Simulation summary

crystal & symmetry & case & theory & workfunction [eV] \\
\hline
Zr3Re3OsBe2 & P4322 & (116) surface & DFT (r2SCAN) & 4.1 \\
DyPdZn & P-62m, hexagonal & (10-10) slab, terminated by DyPdZn over Zn & DFT (r2SCAN) & 3.4 \\
Ag3P11 & Cm, monoclinic & (11-1) slab, terminated by a half-occupied layer of Ag over AgP & DFT (r2SCAN) & 5.0 \\
Pd3AgBi & P21/m, monoclinic & (21-1) slab & r²SCAN+rVV10 & 4.6 \\